compound & space group & system & functional & result \\
\hline
HfVS2Se2 & Cm & sheet, 2 layers & r2SCAN+D3(BJ) & cleavage energy 0.39 J m-2 \\
R-3m Ba2PCl(0001) on Fd-3m Si(100), fit 4 & - & - & r2SCAN+rVV10 & work of separation (WoS) 0.673 J m-2; shortest distance across the interface 2.19 Å; interfacial dipole shift -1.07 eV \\
Ca3Co4Si4 & I-43m & - & r2SCAN & ε′(633 nm) 4.6; ε$_{2}$ at 633 nm 14 \\
BaYAuSi$_{3}$ (barium yttrium gold silicide) & #69 & - & r2SCAN & ε′(633 nm) 11; ε$_{2}$ at 633 nm 19 \\